First-principles data

CO2 (Pbcn), at 1 GPa by HSE06+D3 → maximum distance from O to its first-shell neighbors 1.161 Å, ΔV/V_0 -10.11 %